Computed values

Ac4Pt3Te [P6_3/mmc, hexagonal] by r2SCAN meta-GGA → cell volume V (Z = 2) 517.0 Å³